| Crystal | Space group | Method | Total magnetic moment per atom [μB/atom] |
|---|---|---|---|
| CePt<sub>3</sub>Be<sub>2</sub> | P6/mmm | DFT (r2SCAN) | 0.00 |
| SrGaP | Cmcm | DFT (r2SCAN) | 0.00 |
| Pd<sub>3</sub>Pt | Pmm2 | DFT (r2SCAN) | 0.41 |
| K10Co4O9 | P1 | DFT (r2SCAN) | 0.00 |
| Cu5Te4 | Pmm2 | DFT (PBEsol) | 0.00 |
| seifertite (silica) | Pbcn | DFT (r2SCAN) | 0.00 |
| Mn<sub>4</sub>AgC<sub>2</sub>As | P-6m2 | DFT (PBEsol) | 1.00 |
| NaNiF<sub>4</sub> | P2<sub>1</sub>/c | r2SCAN+U | 0.17 |